DFT results

We ran HSE06 on AuLaAs2 (Fmm2) and found that its calculated band gap is 0.00 eV. When Ta3HfSi4 (Pmmm) is calculated with PBE, the calculated band gap is 0.00 eV. We ran HSE06 on Hg2Zn2S3O12 (C2/c) and found that its calculated band gap is 4.08 eV. When SnRb2Sb2Se6 (P-3) is calculated with r2SCAN+rVV10, the calculated band gap is 0.96 eV. When InPd2Au (P-3m1) is calculated with LDA+SOC, the calculated band gap is 0.00 eV. When hafnium(IV) oxide (HfO2) (P4_2/nmc) (+2% (001) biaxial strain) is calculated with HSE06@PBE, the calculated band gap is 6.15 eV. As measured, unstrained HfO2 (phase not stated) has a band gap of 5.8 eV. We ran HSE06 on OsSeS (Pmn2_1) and found that its calculated band gap is 0.87 eV. We ran PBE on SnCaS3 (R3m) and found that its calculated band gap is 0.35 eV. Measurements on SnCaS3 (orthorhombic, Pnma) find a band gap of 1.72 eV (film).